- Ba2MoF8 (C2/m): r2SCAN+U nearest neighbours (Mo–F) 1.92 Å, nearest neighbours (Ba–F) 2.56 Å
- strontium scandium chromium oxide Sr2ScCrO6 (C2/m, no. 12): r2SCAN+U nearest neighbours (Cr–O) 1.82 Å, nearest neighbours (Sc–O) 2.07 Å, nearest neighbours (Sr–O) 2.60 Å
- Ba3Ga2GeSi (Imm2, no. 44): DFT (r2SCAN) nearest neighbours (Ga–Ga) 2.48 Å, nearest neighbours (Ga–Si) 2.54 Å, nearest neighbours (Ga–Ge) 2.58 Å, nearest neighbours (Ba–Ga) 3.47 Å, nearest neighbours (Ba–Ge) 3.47 Å
- ZrSbSe (Immm, no. 71): DFT (r2SCAN) nearest neighbours (Zr–Se) 2.73 Å, nearest neighbours (Sb–Sb) 2.75 Å
- palladium platinum antimonide Pd23Pt6Sb (I4/mmm, no. 139): DFT (r2SCAN) nearest neighbours (Pd–Pd) 2.71 Å, nearest neighbours (Pd–Pt) 2.73 Å, nearest neighbours (Pt–Sb) 2.76 Å
- sodium chromium protactinium selenide Na2CrPa2Se6 (P-1, no. 2): r2SCAN+rVV10 nearest neighbours (Cr–Se) 2.63 Å, nearest neighbours (Pa–Se) 2.83 Å, nearest neighbours (Na–Se) 2.96 Å
- LaPdAgAu (R3m): DFT (r2SCAN) nearest neighbours (Pd–Ag) 2.73 Å, nearest neighbours (Ag–Au) 2.83 Å, nearest neighbours (La–Pd) 3.04 Å
- C10H4Br2N4S4 (P21/c, no. 14): r2SCAN+rVV10 nearest neighbours (C–H) 1.08 Å, nearest neighbours (C–N) 1.32 Å, nearest neighbours (C–C) 1.37 Å, nearest neighbours (N–S) 1.56 Å, nearest neighbours (C–S) 1.72 Å, nearest neighbours (C–Br) 1.87 Å
- intermetallic Sc6MgIn (P4/mmm, no. 123): DFT (r2SCAN) nearest neighbours (Sc–In) 3.20 Å, nearest neighbours (Sc–Sc) 3.20 Å, nearest neighbours (Sc–Mg) 3.21 Å
- intermetallic Mg2Pt9Sn (P4/mmm, no. 123): DFT (r2SCAN) nearest neighbours (Mg–Pt) 2.77 Å, nearest neighbours (Pt–Pt) 2.77 Å, nearest neighbours (Pt–Sn) 2.80 Å
- rubidium thallium mercury chloride Rb2TlHgCl5 (Cmcm, no. 63): r2SCAN+rVV10 nearest neighbours (Hg–Cl) 2.58 Å, nearest neighbours (Tl–Cl) 2.92 Å, nearest neighbours (Rb–Cl) 3.33 Å
- indium chromium chloride In3CrCl6 (R-3c, no. 167): r2SCAN+U+rVV10 nearest neighbours (Cr–Cl) 2.37 Å, nearest neighbours (In–Cl) 3.11 Å
- Cu2Zn3Ga (C2/m): DFT (r2SCAN) nearest neighbours (Cu–Ga) 2.49 Å, nearest neighbours (Cu–Zn) 2.49 Å, nearest neighbours (Zn–Zn) 2.52 Å
- intermetallic Ti4FeRu5 (P4/mmm, no. 123): DFT (r2SCAN) nearest neighbours (Ti–Ru) 2.61 Å, nearest neighbours (Fe–Ru) 2.62 Å
- Nd2Fe2O3Se2 (I4/mmm, no. 139): DFT (r2SCAN) nearest neighbours (Fe–O) 2.01 Å, nearest neighbours (Nd–O) 2.34 Å, nearest neighbours (Fe–Se) 2.71 Å
- LiPtIO6 (P-31c): DFT (r2SCAN) nearest neighbours (I–O) 1.91 Å, nearest neighbours (Pt–O) 2.01 Å, nearest neighbours (Li–O) 2.23 Å
- Ba2Ag5Al5 (Amm2): DFT (r2SCAN) nearest neighbours (Ag–Al) 2.64 Å, nearest neighbours (Ba–Ag) 3.45 Å
- intermetallic Ti6Nb5Au (Immm, no. 71): DFT (r2SCAN) nearest neighbours (Ti–Nb) 2.76 Å, nearest neighbours (Ti–Au) 2.83 Å
- intermetallic SmCdGa (P-62m, no. 189): DFT (r2SCAN) nearest neighbours (Cd–Ga) 2.80 Å, nearest neighbours (Sm–Ga) 3.09 Å
- hafnium tin chloride HfSnCl6 (P-31c, no. 163): r2SCAN+rVV10 nearest neighbours (Hf–Cl) 2.46 Å, nearest neighbours (Sn–Cl) 2.81 Å
- Mo2PtC (P-3m1): DFT (r2SCAN) nearest neighbours (Mo–C) 2.11 Å, nearest neighbours (Mo–Pt) 2.81 Å
- barium yttrium silver telluride BaYAgTe3 (P21/m, no. 11): r2SCAN+rVV10 nearest neighbours (Ag–Te) 2.84 Å, nearest neighbours (Y–Te) 3.05 Å, nearest neighbours (Ba–Te) 3.47 Å
- titanium niobium vanadium boride Ti2Nb2VB6 (Cmmm, no. 65): DFT (r2SCAN) nearest neighbours (B–B) 1.72 Å, nearest neighbours (Ti–B) 2.30 Å, nearest neighbours (Nb–B) 2.37 Å, nearest neighbours (V–B) 2.39 Å
- LaIr (P63/mmc): DFT (r2SCAN) nearest neighbours (Ir–Ir) 2.89 Å, nearest neighbours (La–Ir) 2.96 Å